Simulation summary

| formula | symmetry | case | functional | result |
|---|---|---|---|---|
| BeZnTe2 | #8 | - | r2SCAN+rVV10 and r2SCAN | valence-band Fröhlich constant 0.386; polaron binding energy for holes 13 meV; effective mass of the hole polaron 0.35 m₀; mean longitudinal optical phonon energy 34 meV |
| Mg2PdH4 | C2/c | - | r2SCAN shifted to the HSE06 gap | long-wavelength limit of the optical refractive index n_∞ 2.45; optical dielectric constant 6.02; refractive index at 589 nm 2.68; Δn (long-wavelength limit) 0.107; birefringence at a wavelength of 589 nm 0.165; direct absorption edge (α = 1 μm⁻¹) 2.87 eV |
| CaCs2H4 | #139 | Vac_H^{×} center (1-fold site), supercell of 35 atoms | r2SCAN+D3(BJ)-ATM | total magnetization of the cell 1 Bohr magnetons; maximum site-projected spin moment 0.034 Bohr magnetons |
| Ag2Au9Ga4 | P-3m1 | - | r²SCAN | Drude plasma frequency 6.61 eV; RMS Fermi velocity 9.69 ×10⁵ m/s; λ × ρ_0 11.6 ×10⁻¹⁶ Ω m²; lowest free-carrier plasma energy 4.51 eV; largest principal plasma frequency 7.44 eV; electrical resistivity times electron mean free path (ρ·λ) for transport along the best axis 9.59 ×10⁻¹⁶ Ω m² |